Computed values

## AgNiY2 (space group P4/mmm, #123)
DFT-r2SCAN results
absorption of a small sphere in water (400 to 700 nm): 28 μm²/μm³
absorption of a small sphere in water (700 to 1350 nm): 8.8 μm²/μm³

## AuAgYbSi2 (space group I-4m2, #119)
DFT-r2SCAN results
states at the Fermi level per eV per atom of its element (Yb 5d): 0.30
states at the Fermi level per eV per atom of its element (Yb 4f): 0.95
states at the Fermi level per eV per atom of its element (Ag 4d): 0.062
states at the Fermi level per eV per atom of its element (Au 5d): 0.082
states at the Fermi level per eV per atom of its element (Si 3p): 0.25

## ZnPtNi2 (space group P4/mmm, #123)
r2SCAN with spin–orbit coupling results
orbital moments (spins along c, Pt): 0.042 μB

## Ru2MoTi (space group Cmcm, #63)
DFT-HSE06 results
density of states within about 0.2 eV of the Fermi level: 0.573 states/eV per atom